Calculated properties

With r2SCAN, we obtain for Ba3Rh2MoO9 (P63/mmc) an entropy of lattice vibrations at 50 K of 30 J/(mol K), an entropy of lattice vibrations at 100 K of 98 J/(mol K), an entropy of lattice vibrations at 200 K of 230 J/(mol K), an entropy of lattice vibrations at 298 K of 339 J/(mol K), an entropy of lattice vibrations at 600 K of 568 J/(mol K) and an entropy of lattice vibrations at 1000 K of 752 J/(mol K). Calculations on CrO4ScZn (Imma, No. 74) with r2SCAN+U yield an entropy of lattice vibrations at 50 K of 4.2 J/(mol K), an entropy of lattice vibrations at 100 K of 21.7 J/(mol K), an entropy of lattice vibrations at 200 K of 69.3 J/(mol K), an entropy of lattice vibrations at 298 K of 115.5 J/(mol K), an entropy of lattice vibrations at 600 K of 219.8 J/(mol K) and an entropy of lattice vibrations at 1000 K of 304.5 J/(mol K).